Computed values

Mn2CoAs2 (manganese cobalt arsenide) [P2_1/m, #11] by r2SCAN => unit cell volume (10 atoms) 155.5 Å³
W3Ag2Ni intermetallic [P4/mmm, #123] by PET-OMat-S (machine-learned potential) => unit cell volume (6 atoms) 92.83 Å³
BaFeSi4O10 [P4/ncc, #130] by r2SCAN0 => unit cell volume 910.1 Å³, number of atoms in the cell 64
Fe5CoGa6 intermetallic [P2/m, #10] by r2SCAN => unit cell volume 153.2 Å³, number of formula units Z 1, volume per atom 12.77 Å³
BiInS3 (bismuth indium sulfide) [Pnma, #62] by HSE06+D3 => unit cell volume 456.2 Å³, number of formula units Z 4, volume per atom 22.81 Å³
La4In5S13 (lanthanum indium sulfide) [Pbam, #55] by LDA => unit cell volume (44 atoms) 995.6 Å³, volume per atom 22.63 Å³
Ag3Fe(AsO4)2 [C2/m] by r2SCAN+U => unit cell volume 359.0 Å³, number of atoms in the cell 28
ZrZn5 [P6/mmm] by r2SCAN => unit cell volume (6 atoms) 92.16 Å³
LuYRu2Si2 (lutetium yttrium ruthenium silicide) [P4mm, #99] by r2SCAN => unit cell volume 112.2 Å³, number of formula units Z 1
YZnGaO4 (yttrium zinc gallium oxide) [P4/nbm, #125] by r2SCAN => unit cell volume (Z = 2) 179.2 Å³, volume per atom 12.80 Å³
Ti8C7 (titanium carbide) [Fm-3m, #225] by r2SCAN => unit cell volume (Z = 4) 646.2 Å³, volume per atom 10.77 Å³
full-Heusler Fe2TiSi by PBEsol => unit cell volume (Z = 4) 178.2 Å³, volume per atom 11.13 Å³